the (11$\bar{2}$0) MnGa surface [R$\bar{3}$m] was studied in RPBE, where its adsorption energy of N by RPBE equals -1.15 eV.